TiMoN (space group P4/nmm) | r²SCAN | energy above the convex hull: 116 meV per atom | cohesive energy: 6.21 eV per atom | density of states at the Fermi level: 0.52 per eV per atom | bare linear specific-heat coefficient γ_b: 3.72 mJ/(mol K²) | volumetric mass density: 7.41 g/cm3
CoNi3Ag4 (space group R3m) | PBEsol+DMFT | electronic specific heat coefficient: 140.24 mJ/(mol K²)
Cs2Li2TiO4 (space group P-1) | r²SCAN | entropy of lattice vibrations at 50 K: 35.1 J/(mol K) | entropy of lattice vibrations at 100 K: 84.6 J/(mol K) | entropy of lattice vibrations at 200 K: 168.3 J/(mol K) | entropy of lattice vibrations at 298 K: 234.0 J/(mol K) | entropy of lattice vibrations at 600 K: 371.7 J/(mol K) | entropy of lattice vibrations at 1000 K: 481.5 J/(mol K)
La3AgGeTe7 (space group P63) | r2SCAN+rVV10 | heat capacity at constant volume (50 K): 158 J/(mol K) | heat capacity at constant volume (100 K): 244 J/(mol K) | heat capacity at constant volume (200 K): 283 J/(mol K) | heat capacity at constant volume (298 K): 292 J/(mol K) | heat capacity at constant volume (600 K): 298 J/(mol K) | heat capacity at constant volume (1000 K): 299 J/(mol K)
SrPd2AsP3 (space group Imm2), -1.6% equibiaxial strain in (010) | PBEsol+DMFT | electronic specific heat coefficient: 2.653 mJ/(mol K²)
HfTiRhIr (space group F-43m) | r²SCAN | energy above the convex hull: 94 meV per atom | cohesive energy: 6.77 eV per atom | density of states at the Fermi level: 1.06 per eV per atom | bare linear specific-heat coefficient γ_b: 9.96 mJ/(mol K²) | volumetric mass density: 13.42 g/cm3 | formation enthalpy with spin-orbit coupling: -0.871 eV per atom
hexagonal vanadium disilicide (VSi2), uniaxially strained by -2% along [0001] | PBEsol+DMFT | electronic specific heat coefficient: 5.847 mJ/(mol K²); vs experiment: unstrained VSi2 (P6222): Sommerfeld coefficient 6.06 mJ/(mol K²) (low-temperature specific heat)
botallackite (copper oxychloride) (Cu2(OH)3Cl) | r2SCAN+rVV10 | entropy of lattice vibrations at 50 K: 13.5 J/(mol K) | entropy of lattice vibrations at 100 K: 45.0 J/(mol K) | entropy of lattice vibrations at 200 K: 105.3 J/(mol K) | entropy of lattice vibrations at 298 K: 154.8 J/(mol K) | entropy of lattice vibrations at 600 K: 267.3 J/(mol K) | entropy of lattice vibrations at 1000 K: 363.6 J/(mol K)